SnWO4 (space group Pnna), temperature: 300 by Boltzmann equation in r²SCAN+U → directionally averaged κ_L at 300 K (BTE, r2SCAN+U) 1.91 W/m·K, lattice thermal conductivity along the least conductive direction at 300 K (BTE, r2SCAN+U) 1.72 W/m·K, ratio of maximum to minimum directional lattice thermal conductivity at 300 K from the Boltzmann transport equation with r2SCAN+U 1.23, average phonon linewidth-to-frequency ratio at 300 K from the Boltzmann transport equation with r2SCAN+U 6.46 %, relative contribution of phonon coherences to the lattice thermal conductivity at 300 K (BTE, r2SCAN+U) 30.07 %
PbCoGeO4 (space group P21), temperature: 300 by Boltzmann equation in r²SCAN+U (remark: without scattering by spins) → directionally averaged κ_L at 300 K (BTE, r2SCAN+U) 1.03 W/m·K, lattice thermal conductivity along the least conductive direction at 300 K (BTE, r2SCAN+U) 0.83 W/m·K, ratio of maximum to minimum directional lattice thermal conductivity at 300 K from the Boltzmann transport equation with r2SCAN+U 1.38